Computed values

trigonal BaAgCuF6 in P312 was studied in r2SCAN, where its elastic modulus c11 equals 87.3 GPa, its elastic modulus c12 equals 66.6 GPa, its elastic modulus c13 equals 42.9 GPa, its elastic modulus c33 equals 54.5 GPa, its elastic modulus c44 equals 22.9 GPa and its elastic modulus c15 equals 6.6 GPa.

Within r2SCAN, orthorhombic Zr4IrC2 in Cmcm is found to have an elastic modulus c11 of 326 GPa, an elastic modulus c12 of 132 GPa, an elastic modulus c13 of 115 GPa, an elastic modulus c22 of 304 GPa, an elastic modulus c23 of 119 GPa and an elastic modulus c33 of 288 GPa.